r²SCAN predicts that Al1 O3 Y1 in C2/m has a unit cell volume of 248.9 Å³ and a number of atoms in the cell of 20.
GGA-PBEsol predicts that Co1 Cu1 Ni1 Sn2 in P3m1 has a unit cell volume (Z = 1) of 77.10 Å³.